First-principles data

| Crystal | Symmetry | Functional | Result |
|---|---|---|---|
| CaMoN$_3$ | C2/m | r2SCAN | zz component of the Ca electric-field-gradient tensor in its principal axis system 3.70 ×10²¹ V/m²; Ca quadrupolar asymmetry parameter η$_Q$ 0.28; magnitude of C$_Q$(Ca) 3.65 MHz; highest-frequency Ca NQR line 0.777 MHz; zz component of the Mo electric-field-gradient tensor in its principal axis system 13.2 ×10²¹ V/m²; Mo quadrupolar asymmetry parameter η$_Q$ 0.59 |
| Ba5CrN5 | C2/m | r2SCAN+rVV10 | zz component of the Cr electric-field-gradient tensor in its principal axis system 0.48 ×10²¹ V/m²; Cr quadrupolar asymmetry parameter η$_Q$ 0.57; magnitude of C$_Q$(Cr) 1.73 MHz; highest-frequency Cr NQR line 0.910 MHz |
| Co2P2O7 | P-1 | r2SCAN+U | zz component of the Co electric-field-gradient tensor in its principal axis system 9.23 ×10²¹ V/m²; Co quadrupolar asymmetry parameter η$_Q$ 0.53; magnitude of C$_Q$(Co) 93.8 MHz; highest-frequency Co NQR line 19.5 MHz; zz component of the P electric-field-gradient tensor in its principal axis system 6.59 ×10²¹ V/m²; P quadrupolar asymmetry parameter η$_Q$ 0.06 |
| Ra$_2$GaGeN | P2$_1$/m | r2SCAN+rVV10 | zz component of the Ga electric-field-gradient tensor in its principal axis system 15.1 ×10²¹ V/m²; Ga quadrupolar asymmetry parameter η$_Q$ 0.64; magnitude of C$_Q$(Ga) 62.4 MHz; highest-frequency Ga NQR line 33.3 MHz; zz component of the Ge electric-field-gradient tensor in its principal axis system 4.97 ×10²¹ V/m²; Ge quadrupolar asymmetry parameter η$_Q$ 0.36 |